Computed values

manganese titanium oxide (Mn2TiO6) (P42/mnm) | r2SCAN+U, Reuss's bound at 300 K | bulk modulus at 300 K (Reuss average, r2SCAN+U): 229.9 GPa